Q: What does r²SCAN give for LaMgNi$_2$Ge$_2$ (P$\bar{3}$m1, No. 164) (remark: metallic, and in good metals electrons carry most of the heat)?
A: The electronic part of the thermal conductivity at 300 K derived from the electrical resistivity via the W–F law is 16 W m⁻¹ K⁻¹, the K/G is 1.86, the longitudinal sound velocity v$_L$ is 5.12 km s⁻¹, the shear sound velocity is 2.86 km s⁻¹, the mean acoustic wave velocity is 3.19 km s⁻¹, the θ$_D$ is 364 K and the κ$_L$,min is 0.89 W m⁻¹ K⁻¹.

Task: estimate the r²SCAN result for Cu$_6$AlSi (Pmm2, No. 25) (remark: metallic, and in good metals electrons carry most of the heat).
Answer: electronic contribution to the thermal conductivity (WF law, PBEsol, 300 K) 120 W m⁻¹ K⁻¹, K/G 2.46, longitudinal sound velocity v$_L$ 5.63 km s⁻¹, shear sound velocity 2.89 km s⁻¹, mean acoustic wave velocity 3.24 km s⁻¹, θ$_D$ 424 K and κ$_L$,min 1.2 W m⁻¹ K⁻¹